Calculated properties

crystal & space group & method & energy of formation [eV/atom] \\
\hline
ZrRhPdAg & Pmmm, no. 47 & r2SCAN+SOC & -0.59 \\
LiTl$_3$U$_3$Se$_8$ & R-3m, no. 166 & r2SCAN+rVV10 & -1.18 \\